Computed values

compound & symmetry & method & result \\
\hline
Y8GaGe3Se4 & R-3m & r²SCAN+rVV10 & ρλ product along the least favorable axis 73.8 ×10⁻¹⁶ Ω m² \\
Sc4Co3Pt & Pmmm & r2SCAN & ρλ product along the least favorable axis 17.9 ×10⁻¹⁶ Ω m²; spin polarization of the current 58 % \\
monoclinic RhV2S4 & No. 12 & r2SCAN & ρλ product along the least favorable axis 49.1 ×10⁻¹⁶ Ω m² \\
ScAgSn2 & P4/mmm & r2SCAN & ρλ product along the least favorable axis 14.7 ×10⁻¹⁶ Ω m² \\
tetragonal Co4PdAl5 & No. 123 & r2SCAN & ρλ product along the least favorable axis 20.3 ×10⁻¹⁶ Ω m² \\
Cu6GeNbS8 & P63mc & r2SCAN & ρλ product along the least favorable axis 56.5 ×10⁻¹⁶ Ω m² \\
orthorhombic HfZr2Bi3 & No. 63 & r²SCAN+rVV10 & ρλ product along the least favorable axis 39.1 ×10⁻¹⁶ Ω m² \\
La2Ni3RhSb4 & P-4m2 & r2SCAN & ρλ product along the least favorable axis 35.4 ×10⁻¹⁶ Ω m² \\
monoclinic Ni2Sb3Te & No. 6 & r2SCAN & ρλ product along the least favorable axis 19.3 ×10⁻¹⁶ Ω m² \\
monoclinic Mg3Ga3Al & No. 12 & r2SCAN & ρλ product along the least favorable axis 28.5 ×10⁻¹⁶ Ω m² \\
Ti4Cr2Ga3C3 & C2/c & r2SCAN & ρλ product along the least favorable axis 62.8 ×10⁻¹⁶ Ω m² \\
tetragonal Sc2MnGe2 & No. 127 & r2SCAN & ρλ product along the least favorable axis 25.3 ×10⁻¹⁶ Ω m² \\